According to r2SCAN+U, rhombohedral TiFeBiSrO<sub>6</sub> (R3, rhombohedral) has a cell volume per atom of 12.4 Å^3/atom.
According to DFT (r2SCAN), hexagonal Co<sub>11</sub>Y<sub>3</sub>B<sub>4</sub> (P6/mmm, hexagonal) has a ΔH<sub>f</sub> of -0.28 eV atom⁻¹.
According to DFT (r2SCAN), rhombohedral Pt<sub>7</sub>La<sub>2</sub> (R-3m, rhombohedral) has a shortest Pt–Pt distance of 2.71 angstrom and a d<sub>NN</sub>(La–Pt) of 3.10 angstrom.
At the hybrid DFT (HSE06) level, HgZnSe2 (Pmc21) shows a theoretical min. direct gap of 0.980 eV.
At the DFT (r2SCAN) level, tetragonal CoFe<sub>2</sub> (I4/mmm, tetragonal) shows a lightness (L*) of 77, an a* of 1, a CIELAB yellow-blue coordinate b* of 1 and a metric chroma C*<sub>ab</sub> of 2.
According to r2SCAN+rVV10, monoclinic URb<sub>3</sub>Te<sub>4</sub> (P2/c, monoclinic) has a G of 9 GPa and a Young's modulus of elasticity of 24 GPa.
According to r2SCAN+SOC, holes in YScW2N6 (C2/c) has an absolute Seebeck coefficient S(T = 300 K) at doping level N = 1e+18 cm⁻³ of 557 uV/K, an absolute Seebeck coefficient S(T = 300 K) at doping level N = 1e+19 cm⁻³ of 360 uV/K, an absolute Seebeck coefficient S(T = 300 K) at doping level N = 1e+20 cm⁻³ of 177 uV/K and an absolute Seebeck coefficient S(T = 300 K) at doping level N = 1e+21 cm⁻³ of 59 uV/K.
At the DFT (r2SCAN) level, trigonal InAu<sub>6</sub>La<sub>2</sub> (P-3m1, trigonal) shows a theoretical band gap in the presence of spin-orbit coupling of 0.00 eV.